BaPd<sub>4</sub>Ag<sub>2</sub> (space group I4/mmm, No. 139)
functional: DFT-r2SCAN
unit cell volume (Z = 2): 266.1 Å³

Ru<sub>3</sub>NiRh<sub>2</sub>Al<sub>6</sub> (space group Cmmm, No. 65)
functional: DFT-r2SCAN
unit cell volume: 313.0 Å³
number of atoms in the cell: 24

KAg (space group P4/mmm, No. 123)
functional: PET-OMat-S (machine-learned potential)
unit cell volume: 70.91 Å³
number of atoms in the cell: 2

Cr<sub>2</sub>TiO<sub>4</sub>F<sub>2</sub> (space group P4<sub>2</sub>/mnm, No. 136)
functional: DFT-PBE
unit cell volume (18 atoms): 191.3 Å³

La3SnO6 (space group R3)
functional: DFT-r2SCAN
unit cell volume (hexagonal axes): 1048 Å³
number of formula units Z: 6

ZrTiV<sub>3</sub>Fe (space group R3m, No. 160)
functional: PET-OMat-S (machine-learned potential)
unit cell volume (hexagonal axes, Z = 3): 272.3 Å³

AuAg (space group P-6m2, No. 187)
functional: DFT-PBEsol
unit cell volume (2 atoms): 33.64 Å³

Pd2MnSn (space group Fm-3m)
functional: HSE06+D3
unit cell volume (16 atoms): 252.2 Å³

TlCdInCl<sub>6</sub> (space group P312, No. 149)
functional: DFT-PBEsol
unit cell volume (Z = 1): 266.3 Å³
volume per atom: 29.59 Å³

Zr4AgAl3 (space group I4/mmm)
functional: r2SCAN-L
unit cell volume: 309.0 Å³
number of atoms in the cell: 16
volume per atom: 19.31 Å³

Ca<sub>8</sub>N<sub>2</sub>Bi<sub>2</sub>TeSe (space group Amm2, No. 38)
functional: DFT-r2SCAN
unit cell volume: 725.2 Å³
number of atoms in the cell: 28
volume per atom: 25.90 Å³

Na<sub>2</sub>ZnSn<sub>2</sub>S<sub>6</sub> (space group Fdd2, No. 43)
functional: vdW-DF3-opt2
unit cell volume: 2217 Å³
number of formula units Z: 8
volume per atom: 25.19 Å³